Computed values

At the r2SCAN+rVV10 level, P-3m1 CaMg2N2(0001) on I41/a ZrGeO4(112) shows a work of separation W_sep of 2.31 J/m^2, a shortest film–substrate distance of 1.86 Å and an interface dipole potential of -2.91 eV.
According to HSE06, triclinic SrCaCr(PO4)2 (space group P-1, no. 2) has a maximum absolute local magnetic moment on Cr (atomic-sphere integration) of 3.02 μ_B.
At the r2SCAN level, KAlWO5 (space group C2/c) shows a theoretical minimum vertical gap between the valence and conduction bands of 3.08 eV and a theoretical band gap with SOC of 2.95 eV.
At the PBEsol level, tetragonal potassium sodium magnesium arsenide (KNaMg2As2) (space group P4mm, no. 99) (remark: doubtful) shows a static dielectric constant ε0 of 16.
At the r2SCAN+rVV10 level, rhombohedral thallium lutetium selenide (TlLuSe2) (space group R-3m, no. 166) shows a root-mean-square displacement of Tl along one axis at 0 K of 0.045 Å, a root-mean-square displacement of Lu along one axis at 0 K of 0.035 Å and a root-mean-square displacement of Se along one axis at 0 K of 0.043 Å.
According to r2SCAN+rVV10, rhombohedral scandium thallium phosphide (Sc2TlP) (space group R-3m, no. 166) has a theoretical density of 6.21 g/cm³, a ΔE vs. competing phases of 0 meV per atom, an atomisation energy per atom of 4.63 eV/atom and a density of states at the Fermi level of 0.51 per eV per atom.
At the HSE06 level, the point defect Sn_i in monoclinic yttrium tin fluoride (YSnF7) (space group P21/c, no. 14) (remark: further charges may be stable) shows a transition level (+4/+2) above Ev of 1.67 eV, a transition level (+4/+2) below Ec of 6.00 eV, a transition level (+2/0) above Ev of 5.00 eV and a transition level (+2/0) below Ec of 2.67 eV.
At the r2SCAN+rVV10 level, trigonal SrY3Te3I2 (space group P3m1, no. 156) shows a minimum plasma energy over polarizations of 0.17 eV, a second-largest principal plasma energy ħω_p as a fraction of the largest of 1, a total solar absorptance of a smooth, flat surface of 54 %, a visible light transmittance of a film 200 nm thick of 8 %, a localized surface plasmon resonance quality factor −ε1/ε2 at 555 nm of 0.00 and a reflectance at 555 nm of 8 %.
According to r2SCAN+rVV10, triclinic C16H12Br2CuN4 (space group P-1, no. 2) has an electric field gradient (EFG) Vzz at copper nuclei of 14.8 ×10²¹ V/m², an EFG asymmetry parameter η at the Cu site of 1, a magnitude of the Cu quadrupole coupling constant of 78.9 MHz and a Cu NQR frequency ν_NQR (highest line) of 45.6 MHz.
According to r2SCAN, hexagonal La-Ni compound LaNi2 (space group P6/mmm, no. 191) has a per-atom electron population of the occupied La(5d) states of 2.3, an occupied La 5d band center relative to the Fermi level of -2.49 eV, a per-atom electron population of the occupied La(4f) states of 0.2, an occupied La 4f band center relative to the Fermi level of -1.83 eV, a per-atom electron population of the occupied Ni(3d) states of 8.9 and an occupied Ni 3d band center relative to the Fermi level of -2.00 eV.
According to r2SCAN, tetragonal V-Au compound VAu3 (space group P4/mmm, no. 123) has a net magnetization of 0.0 μB/atom.
At the r2SCAN+rVV10 level, hexagonal AuSn(10-11)/tetragonal Hf2Ge(101) shows a work of separation W_sep of 2.82 J/m^2, a shortest film–substrate distance of 2.58 Å and a work function of AuSn minus that of Hf2Ge of 1.07 eV.
At the r2SCAN+rVV10 with HSE06 band edges level, the hexagonal CaIn2P2(0001)/cubic BaSnO3(100) interface, coincidence cell 2 shows a valence band offset of CaIn2P2 with respect to BaSnO3 of 2.83 eV and a conduction band offset of CaIn2P2 with respect to BaSnO3 of 1.39 eV.
At the r2SCAN level, tetragonal In-Pb compound In5Pb3 (space group P4/mmm, no. 123) shows a per-atom electron population of the occupied In(5s) states of 1.3, an occupied In 5s band center relative to the Fermi level of -4.48 eV, a per-atom electron population of the occupied In(5p) states of 1.7, an occupied In 5p band center relative to the Fermi level of -3.61 eV, a per-atom electron population of the occupied Pb(6s) states of 1.8 and an occupied Pb 6s band center relative to the Fermi level of -8.16 eV.
At the HSE06+BSE level, orthorhombic Ge2N2O (space group Cmc21, no. 36) shows a refractive index at 589 nm including excitonic effects of 2.081. Experimentally, Ge2N2O (phase not stated) has a refractive index of 1.8 (film, GeO2 layer nitrided by long ammonia anneal).
According to r2SCAN+rVV10 shifted to the HSE06 gap, Cs2ZrI4Cl2 (space group C2/m) has a long-wavelength refractive index of 2.03, an electronic part of the relative permittivity (εel) of 4.12, an index of refraction at 589 nm of 2.15, a static electronic birefringence of 0.142, a birefringence (λ = 589 nm) of 0.230 and an Abbe number (νd) of 8.6.